First-principles data

We ran HSE06 on Li2SrO2 (space group P-3m1, no. 164) and found that its calculated smallest direct gap is 6.010 eV. We ran DD-RSH-CAM on Sc4Se3SCl4 (space group Fmm2, no. 42) (+2% biaxial strain in the (001) plane) and found that its calculated smallest direct gap is 3.471 eV. When Ca2MgPAs (space group Cmc21, no. 36) is calculated with HSE06, the calculated smallest direct gap is 2.230 eV. When CsGaTe2 (space group C2, no. 5) is calculated with DD-PBE0, the calculated smallest direct gap is 3.113 eV. When C8H12N4 (space group P-1) (+2.4% uniaxial strain along [001]) is calculated with SCAN0, the calculated smallest direct gap is 5.997 eV. We ran SOGGA on a (100) slab of MgGaNO (space group Pca21, no. 29) (8.4 Å film) and found that its calculated smallest direct gap is 1.738 eV. We ran evGW0@r²SCAN on GaIn2BP4 (space group Pm, no. 6) and found that its calculated smallest direct gap is 1.241 eV. When Hf2Ni2AlAs (space group I-42d) (+1% uniaxial strain along [001]) is calculated with HSE06, the calculated smallest direct gap is 0.733 eV, the energy relative to the unstrained cell is 1.041 meV/atom and the uniaxial stress, positive in tension is 1.986 GPa. We ran DD-r²SCANH on BaPdO3 (space group P63/mmc, no. 194) and found that its calculated smallest direct gap is 3.816 eV. When IBr (space group P21/c) (on the lattice of ICl) is calculated with HSE06+D3(BJ), the calculated smallest direct gap is 2.664 eV. We ran SCAN on CsRbAgBi (space group Amm2) and found that its calculated smallest direct gap is 0.864 eV. We ran PBEsol on CaMg5Se6 (space group C2/m, no. 12) and found that its calculated smallest direct gap is 2.389 eV. We ran HSE06+D3(BJ) on a sheet of Hf3S2SeTe3 (space group Cm) (1 layer) and found that its calculated smallest direct gap is 0.426 eV. When Ga2AsSb (space group P3m1, no. 156) (at 2 GPa) is calculated with r²SCAN0, the calculated smallest direct gap is 1.052 eV. Experiment gives GaAs0.5Sb0.5 (alloy, F-43m) at ambient pressure a band gap of 0.81 eV. When Sr5Bi2OTe (space group P4/mmm, no. 123) (at 1.5 GPa) is calculated with DD-PBE0, the calculated smallest direct gap is 1.168 eV. We ran DD-PBE0 on Ba2Sb2S5 (space group P21/c) and found that its calculated smallest direct gap is 2.378 eV. When LiNbO3-type zinc metatitanate (-4.5% uniaxial strain along [0001], other dimensions held) is calculated with TPSSh, the calculated smallest direct gap is 4.016 eV. As measured, unstrained ZnTiO3 (R-3) has a band gap of 3.1 eV. When RbNaLi2Se2 (space group P4mm, no. 99) (on the lattice of RbNaLi2S2) is calculated with HSE06, the calculated smallest direct gap is 3.198 eV. When C16H4Cl4N4 (space group P-1, no. 2) (at 1 GPa) is calculated with rVV10, the calculated smallest direct gap is 1.553 eV. We ran PBEsol on BaNa2GeSSe3 (space group Cm, no. 8) (-1% biaxial strain in the (001) plane) and found that its calculated smallest direct gap is 1.515 eV. When iron trigallide (space group P42/mnm, no. 136) is calculated with LDA, the calculated smallest direct gap is 0.644 eV. When Cs2Ag2SeTe (space group P-6m2, no. 187) (on the lattice of Rb2Ag2SeTe) is calculated with SCAN, the calculated smallest direct gap is 0.440 eV. We ran HSE06 on BaSiP2O8 (space group C2/m) and found that its calculated smallest direct gap is 7.407 eV. When C18H8N4S2 (space group C2/m, no. 12) (at 1 GPa) is calculated with rVV10, the calculated smallest direct gap is 0.554 eV. We ran r²SCAN on CsZnCdBO3Cl2 (space group R3, no. 146) (at 1.5 GPa) and found that its calculated smallest direct gap is 4.253 eV. We ran HSE06 on PbSb2Te4 (space group R-3m, no. 166) and found that its calculated smallest direct gap is 0.649 eV. We ran vdW-DF2 on LaCuCdAs2 (space group P3m1, no. 156) and found that its calculated smallest direct gap is 0.273 eV. We ran DD-r²SCANH on SnSiO4 (space group I-4, no. 82) and found that its calculated smallest direct gap is 7.972 eV. We ran LDA on SnHfBr6 (space group C2/m, no. 12) and found that its calculated smallest direct gap is 2.021 eV. When Pb3Hf2SnO9 (space group P3m1) is calculated with PBEsol, the calculated smallest direct gap is 2.985 eV. We ran HSE06 on rock-salt MgSe (space group Fm-3m) (at 1.5 GPa) and found that its calculated smallest direct gap is 3.719 eV. As measured, MgSe (zinc blende, F-43m) at ambient pressure has a band gap of 4.05 eV (300 K). When SnTe2 (space group P21/c) is calculated with r²SCAN+rVV10, the calculated smallest direct gap is 0.948 eV.